Calculated properties

Q: What does r2SCAN meta-GGA give for a random alloy of SrNb0.75Ge0.25O3 (Pm-3m)?
A: The average magnitude of the local Nb spin moment (atomic spheres) is 0.17 μB.

Q: What does r²SCAN+U give for a substitutionally disordered alloy of Ni1.5Mn1.5V2O8 (Cmce)?
A: The average magnitude of the local Mn spin moment (atomic spheres) is 4.10 μB and the average magnitude of the local Ni spin moment (atomic spheres) is 1.69 μB.

Q: What does r²SCAN+U give for a random alloy of CaCu3MnTi3O12 (Im-3)?
A: The average magnitude of the local Cu spin moment (atomic spheres) is 0.65 μB, the average magnitude of the local Mn spin moment (atomic spheres) is 2.57 μB and the average magnitude of the local O spin moment (atomic spheres) is 0.07 μB.

Q: What does r2SCAN meta-GGA give for a substitutionally disordered alloy of Cu2Cd0.25Mn0.75SiSe4 (Pmn21)?
A: The average magnitude of the local Mn spin moment (atomic spheres) is 4.27 μB.

Q: What does r²SCAN+U give for a substitutionally disordered alloy of GdVxFe1−xO3 (x = 0.25) (Pnma)?
A: The average magnitude of the local Gd spin moment (atomic spheres) is 6.85 μB, the average magnitude of the local Fe spin moment (atomic spheres) is 3.93 μB and the average magnitude of the local V spin moment (atomic spheres) is 1.43 μB.

Q: What does r2SCAN meta-GGA give for a substitutionally disordered alloy of ZrxNb1−xO2 (x = 0.625) (P21/c)?
A: The average magnitude of the local Nb spin moment (atomic spheres) is 0.41 μB.

Task: estimate the r2SCAN meta-GGA result for a substitutionally disordered alloy of Co2FeGa0.75Si0.25 (Fm-3m).
Answer: average magnitude of the local Co spin moment (atomic spheres) 1.34 μB, average magnitude of the local Fe spin moment (atomic spheres) 2.98 μB and average magnitude of the local Ga spin moment (atomic spheres) 0.06 μB

Task: estimate the r²SCAN+U result for a substitutionally disordered alloy of LaTixRh1−xO3 (x = 0.5) (Pnma).
Answer: average magnitude of the local Rh spin moment (atomic spheres) 0.66 μB

Task: estimate the r2SCAN meta-GGA result for a substitutionally disordered alloy of La3Ir0.625Ta0.375O7 (Cmcm).
Answer: average magnitude of the local Ir spin moment (atomic spheres) 0.79 μB and average magnitude of the local O spin moment (atomic spheres) 0.05 μB

Task: estimate the r²SCAN+U result for a substitutionally disordered alloy of LaTixGa1−xO3 (x = 0.5) (Pnma).
Answer: average magnitude of the local Ti spin moment (atomic spheres) 0.65 μB